- Hf<sub>5</sub>Mg<sub>2</sub>Zn<sub>2</sub>Zr<sub>3</sub> (Imm2, no. 44): LDA unit-cell volume 476.4 Å³, number of formula units Z 2
- CsF<sub>4</sub>Ir (P4/mbm, no. 127): r²SCAN+rVV10 unit cell volume 197.4 Å³, number of atoms in the cell 12
- AlB<sub>3</sub>P<sub>4</sub> (Amm2, no. 38): PET-OMat-S (machine-learned potential) unit cell volume (16 atoms) 224.2 Å³
- PdPt<sub>5</sub>Se<sub>12</sub> (C2/m, no. 12): rev-vdW-DF2 cell volume (36 atoms) 779.0 Å³
- HgLi<sub>3</sub> (Fm-3m, no. 225): PET-OMat-S (machine-learned potential) unit cell volume (Z = 4) 278.2 Å³
- AgPt<sub>2</sub>Sc (P4/mmm, no. 123): optB88-vdW volume of the unit cell (4 atoms) 68.83 Å³, volume per atom 17.21 Å³
- omega-phase titanium: SCAN+rVV10 volume of the conventional unit cell 50.51 Å³, number of atoms in the cell 3
- AlBrF<sub>2</sub> (C2/m, no. 12): PET-OMAD-S+D3(BJ) (machine-learned potential) (remark: doubtful: it relaxed to a cell whose proportions differ from the given one's by over 8%) volume of the conventional unit cell 314.2 Å³, number of atoms in the cell 16, volume per atom 19.64 Å³
- Ga4AlAs3Sb2 (R3m): PET-OMat-S (machine-learned potential) cell volume (hexagonal axes) 790.1 Å³, number of atoms in the cell 30
- HfSe<sub>4</sub>Si (I4<sub>1</sub>/amd, no. 141): PBEsol volume of the unit cell 577.6 Å³, number of atoms in the cell 24
- RuPdSi2 (P4/mmm): PBEsol unit cell volume (Z = 1) 52.26 Å³
- BeMg<sub>3</sub>Se<sub>4</sub> (P-43m, no. 215): PBEsol volume of the conventional unit cell (Z = 1) 188.5 Å³
- Al<sub>2</sub>AsP (P-4m2, no. 115): PBEsol volume of the unit cell 86.60 Å³, number of formula units Z 1, volume per atom 21.65 Å³
- A15 Nb<sub>3</sub>Pt: r²SCAN unit cell volume (8 atoms) 138.3 Å³
- columbium (Fd-3m, no. 227): GFN1-xTB (tight binding) cell volume (24 atoms) 501.6 Å³, volume per atom 20.90 Å³
- C<sub>20</sub>H<sub>30</sub>Li<sub>2</sub>N<sub>2</sub>O<sub>12</sub> (P-1, no. 2): r²SCAN+rVV10 unit cell volume (Z = 1) 583.4 Å³